DFT results

Compound	Space group	Theory	Hardness parameter κ	BH_max limit [kJ/m³]	Spin magnetisation [T]
ScZr2Co3	P4/mmm	r2SCAN with spin–orbit coupling	1.20	14	0.26
FePd6Cu5	Cmmm	r2SCAN with spin–orbit coupling	0.86	20	0.32